| compound | symmetry | system | functional | remark | result |
|---|---|---|---|---|---|
| V4W3Cr | P4/mmm | - | HSE06 | - | density of electronic states g(E) within roughly 0.4 eV on either side of the Fermi level 0.766 states/eV per atom |
| ZrSnBr6 | C2/m | - | r²SCAN+rVV10 | - | monolayer thickness between outermost atomic centers 3.75 Å; bulk layer spacing d 5.72 Å; nearest atom-pair distance across the interlayer gap 3.85 Å |
| Ba3Sc2MoO9 | P-3m1 | holes | r²SCAN + SOC | - | thermoelectric power (TEP) at 600 K with doping of 1e+18 per cubic centimetre 812 μV/K; thermoelectric power (TEP) at 600 K with doping of 1e+19 per cubic centimetre 614 μV/K; thermoelectric power (TEP) at 600 K with doping of 1e+20 per cubic centimetre 416 μV/K; thermoelectric power (TEP) at 600 K with doping of 1e+21 per cubic centimetre 224 μV/K |
| Sc2PaIO8 | Cmmm | - | r²SCAN shifted to the HSE06 gap | - | real part of the refractive index for E ∥ a at 589 nm 2.43; nb(589 nm) 2.21; index of refraction along c at a wavelength of 589 nm 2.45 |
| Ca3GaP | Pnma | - | r²SCAN+rVV10 | - | ε2^inter(0.5 eV) 13; ε2^inter(0.75 eV) 10; ε2^inter(1 eV) 16; ε2^inter(1.25 eV) 12; ε2^inter(1.5 eV) 9.2; ε2^inter(2 eV) 11 |
| Ca3Cu4Ga4 | I-43m | - | r²SCAN | - | lightness in the CIE L*a*b* color space 82; colour parameter a* -5; colour coordinate b* 2; C* value in CIELAB color space 5 |
| LaMgZn2Ga2 | P-3m1 | - | r²SCAN | - | electronic density of states at the Fermi level N(EF) 0.40 per eV per atom |
| ZrPd6Cu5 | Cmmm | - | r²SCAN | - | lightness in the CIE L*a*b* color space 81; colour parameter a* 1; colour coordinate b* -3; C* value in CIELAB color space 3 |
| Zr5NbMn6 | Immm | - | r²SCAN | - | ρλ along the worst axis 21.3 ×10⁻¹⁶ Ω m²; spin polarisation of the current 26 % |
| lithium tetrafluoroaluminate (LiAlF4) | P21/c | - | HSE06 | - | calculated minimum direct energy gap 10.20 eV; calculated band gap with SOC 10.20 eV |
| BaSrSeS | R3m | - | r²SCAN+rVV10 and r²SCAN | - | highest longitudinal piezoelectric constant e 0.06 C/m²; highest longitudinal piezoelectric charge constant d 0.6 pC/N; maximum shear piezoelectric coefficient d 1.1 pC/N; absolute hydrostatic piezoelectric constant dh 0.4 pC/N; maximum longitudinal piezoelectric voltage coefficient g33* 6.5 mV m/N; maximum thickness-mode electromechanical coupling coefficient k_t² 0.0 % |
| SnSiP3 | Pnma | - | r²SCAN | - | cell volume per atom 21 Å³/atom |
| Mg4PtZn | F-43m | - | r²SCAN | - | formation enthalpy -0.4 eV atom⁻¹ |
| KYZnCl6 | P-31c | - | r²SCAN+rVV10 | - | EFG Vzz (K) -0.50 ×10²¹ V/m²; EFG asymmetry (K) 0.00; absolute value of eQV_zz/h at the potassium nucleus 0.733 MHz; highest NQR transition frequency for K 0.366 MHz; EFG Vzz (Y) 1.73 ×10²¹ V/m²; EFG asymmetry (Y) 0.00 |
| NaPtAtO6 | P312 | - | r²SCAN | - | calculated energy gap 0.9 eV |
| η-AuSn4 | Ccce | - | r²SCAN | - | real part of the dielectric constant at a wavelength of 633 nm -23; imaginary permittivity ε″ at 633 nm 39 |
| NaBeAs | P63/mmc | +1% biaxial strain in the (10-10) plane | HSE12s | - | calculated direct gap Eg,dir 2.074 eV |
| PdAgAu | I4mm | - | r²SCAN | - | average interband dielectric loss factor ε″ over the 800–2500 nm band 17 |
| CsCuGeSe3 | P4212 | - | HSE06 | - | net magnetic moment μ 0.0 μB/atom |
| Al2O3–SiO2–HfO2–SrO glass (48.1 mol% Al2O3, 19.3 mol% SiO2, 17.8 mol% HfO2, 14.8 mol% SrO) | - | - | r²SCAN+rVV10 | a learned potential made the glass | mass density ρm 4.03 g/cm3 |
| H43Si57 glass (2.143 g/cc) | - | - | r²SCAN+rVV10 | a learned potential made the glass | Young's modulus (Y) 79.028 GPa; average number of nearest neighbors per atom 4.012; average distance between bonded atoms 2.306 Å; E_form 0.219 eV atom⁻¹; pressure P 7.433 GPa |
| orthorhombic Ni4Nb2O9 | Pbcn | - | r²SCAN+U | - | Nv at 300 K 3.3e+20 cm^-3; energy separation to the next valence band of the same spin 0.00 eV; magnitude of the VBM offset between spin channels 0.31 eV |
| TiCoCu | Cmcm | - | r²SCAN | - | ρλ along the worst axis 16.2 ×10⁻¹⁶ Ω m² |
| V2RhPd6 | C2/m | - | r²SCAN | metallic, and in good metals electrons carry most of the heat | K/μ 2.27; longitudinal wave velocity 5.21 km s⁻¹; transverse acoustic velocity 2.75 km s⁻¹; Debye-averaged speed of sound 3.07 km s⁻¹; characteristic Debye temperature Θ 375 K; minimal lattice thermal conductivity (k_min) 1.0 W/m·K |
| Rh3Au2Bi8 | Cmmm | - | r²SCAN+rVV10 | - | ε2^inter(3 eV) 17; ε2^inter(5 eV) 8.0 |
| EuInCl3 | Cmcm | - | r²SCAN+rVV10 | - | rigidity modulus 9 GPa; Young's modulus (Y) 24 GPa |
| SrCaSmBiO6 | P-1 | U: 5, valence: 3 | r²SCAN+U, with Sm³⁺ and U = 5 eV | - | band gap calculated using r²SCAN+U with explicit 4f electrons 2.48 eV |
| LiPuBr4 | P2/m | - | r²SCAN+rVV10 shifted to the HSE06 gap | - | refractive index extrapolated to infinite wavelength 1.81; ion-clamped dielectric constant 3.28; refractive index at 589 nm 1.84; birefringence Δn at long wavelengths 0.075; Δn(589 nm) 0.083; Vd 38 |
| BaCd2F6 | P-31m | - | r²SCAN | - | me* 0.58 m_0 |
| Pt2Cu2ZnGa2 | C2/m | - | r²SCAN | - | cell volume per atom 14 Å³/atom |
| Ga4As3N | P-43m | neutral As-site vacancy (V_As), As-rich limit | r²SCAN | - | unrelaxed defect formation energy 2.86 eV |
| manganese tetraborate (MnB4O7) | Cmcm | calculated at 600 K | r²SCAN+U | - | κL ∥ a (within one 100 nm grain) 7.4 W/m·K; κL ∥ b (within one 100 nm grain) 6.9 W/m·K; single-grain lattice thermal conductivity κl (c axis, 100 nm grain) 8.1 W/m·K |